Computed values

Task: estimate the r2SCAN+rVV10 result for Cs$_{4}$Sn$_{3}$Br$_{12}$ (space group P4/m).
Answer: D$_{calc}$ 4.44 g/cm³, energy relative to the most stable decomposition products 36 meV atom⁻¹, cohesive energy 3.02 eV atom⁻¹ and DOS(E$_{F}$) 0.20 per eV per atom

Task: estimate the GGA-PBE result for MoBe$_{3}$ (space group R-3m).
Answer: D$_{calc}$ 5.28 g/cm³, energy relative to the most stable decomposition products 9 meV atom⁻¹, cohesive energy 4.62 eV atom⁻¹ and DOS(E$_{F}$) 0.21 per eV per atom

Measurements on PbBr2 (Pnma) find a density of 6.67 g/cm³ (given as specific gravity).
Q: What does optB86b-vdW give for cotunnite-type PbBr2 (space group Pnma)?
A: The D$_{calc}$ is 6.69 g/cm³ and the energy relative to the most stable decomposition products is -345 meV atom⁻¹.

Q: What does GGA-PBE give for ZnSnTeO$_{6}$ (space group P312)?
A: The D$_{calc}$ is 6.14 g/cm³, the energy relative to the most stable decomposition products is 46 meV atom⁻¹ and the cohesive energy is 4.02 eV atom⁻¹.

Task: estimate the GGA-PBE result for LiPtAl$_{2}$ (space group Fm-3m).
Answer: D$_{calc}$ 7.53 g/cm³, energy relative to the most stable decomposition products -114 meV atom⁻¹, cohesive energy 4.32 eV atom⁻¹ and DOS(E$_{F}$) 0.25 per eV per atom

As measured, CoSe2 (Pnnm) has a density of 7.23 g/cm³ (hastite (marcasite type)).
Task: estimate the r2SCAN meta-GGA result for orthorhombic CoSe2 (space group Pnnm).
Answer: D$_{calc}$ 6.90 g/cm³, energy relative to the most stable decomposition products -42 meV atom⁻¹, cohesive energy 3.60 eV atom⁻¹ and DOS(E$_{F}$) 0.28 per eV per atom

Q: What does GGA-PBEsol give for BaGaGe$_{5}$ (space group C2)?
A: The D$_{calc}$ is 5.53 g/cm³ and the DOS(E$_{F}$) is 0.22 per eV per atom.

Q: What does r2SCAN+rVV10 give for RbAu$_{2}$PS$_{4}$ (space group I222)?
A: The D$_{calc}$ is 5.27 g/cm³, the energy relative to the most stable decomposition products is 43 meV atom⁻¹ and the cohesive energy is 3.55 eV atom⁻¹.